Calculated properties

- TaMnNi2 (space group No. 119), transition: Curie: PBE force theorem paramagnetic Curie temperature θp (force theorem) 755 K, energy width of the spin-wave dispersion within the force-theorem approach 175 meV, coefficient D of the long-wavelength magnon dispersion ħω ≈ Dq² from the force theorem 392 meV Å²